Calculated properties

With r²SCAN, we obtain for ScFe2BP (I4mm, #107) a unit cell volume (Z = 2) of 120.2 Å³.

With optB86b-vdW, we obtain for half-Heusler MnPdSb a unit cell volume (12 atoms) of 234.7 Å³.

With r²SCAN, we obtain for Na3Bi5O12 (Pm, #6) a unit cell volume (Z = 1) of 278.8 Å³.

Calculations on TlU2O6 (Cmme, #67) with r²SCAN yield a unit cell volume (36 atoms) of 617.8 Å³.